Within HSE, orthorhombic C<sub>8</sub>H<sub>24</sub>Cl<sub>4</sub>N<sub>2</sub>Pb in No. 36 is found to have a theoretical direct band gap of 4.05 eV, a theoretical band gap including spin-orbit coupling of 3.04 eV and a theoretical E<sub>g</sub>^dir (with SOC) of 3.05 eV.
Sn4AsSe6 in Cc was studied in r2SCAN+rVV10, where its orbital-resolved DOS at E<sub>F</sub> for Sn 5s (eV⁻¹ per Sn atom) equals 0.26, its orbital-resolved DOS at E<sub>F</sub> for Sn 5p (eV⁻¹ per Sn atom) equals 0.14, its orbital-resolved DOS at E<sub>F</sub> for As 4s (eV⁻¹ per As atom) equals 0.034, its orbital-resolved DOS at E<sub>F</sub> for As 4p (eV⁻¹ per As atom) equals 0.066 and its orbital-resolved DOS at E<sub>F</sub> for Se 4p (eV⁻¹ per Se atom) equals 0.42.
Within r2SCAN-L, NbSnTe2SSe in Pm is found to have an average DOS within approximately ±0.4 eV of the Fermi level of 0.355 states/eV per atom.
Within r2SCAN+rVV10, orthorhombic C<sub>2</sub>H<sub>2</sub>ClN<sub>3</sub> in No. 29 is found to have a c-axis hole mass m<sub>h</sub>,c of 12 mₑ, a hole effective mass along b of 15 mₑ and an effective mass of holes in the a direction of 16 mₑ.